Computed values

D024 HfPd3 (space group P63/mmc) was studied in r²SCAN+D3, where its unit cell volume (Z = 4) equals 248.5 Å³.
Within r2SCAN, LaZn3Si2 (space group P6/mmm) is found to have a unit cell volume (Z = 1) of 108.7 Å³.
Nb₅Pt₄Cu (space group P4/mmm) was studied in PBEsol, where its unit cell volume equals 156.0 Å³, its number of atoms in the cell equals 10 and its volume per atom equals 15.60 Å³.
Within MACE-MPA-0 (machine-learned potential), YSc₂Cu₃O₆ (space group C2/m) is found to have a unit cell volume (Z = 2) of 336.0 Å³.
Within r2SCAN, In₂VO₄(AsO₄) (space group Pmmn) is found to have a unit cell volume of 319.7 Å³ and a number of formula units Z of 2.
Within PBEsol, 3R-CuRhO₂ is found to have a unit cell volume (hexagonal axes) of 140.6 Å³ and a number of atoms in the cell of 12.
Within SevenNet-0 (machine-learned potential), Ta₆PtSn (space group Pm3̄) is found to have a unit cell volume of 146.5 Å³ and a number of formula units Z of 1.
KZnSb (space group P6₃/mmc) was studied in PBE, where its unit cell volume equals 194.1 Å³, its number of atoms in the cell equals 6 and its volume per atom equals 32.35 Å³.